Computed values

We ran r²SCAN+rVV10 on a film of P63/mmc Pm(0001) on Pnma TiSi(001), lattice match 2 and found that its interfacial work of separation is 2.74 J/m2, its shortest nearest-neighbour distance across the interface is 2.85 Å and its contact potential difference is -0.550 eV.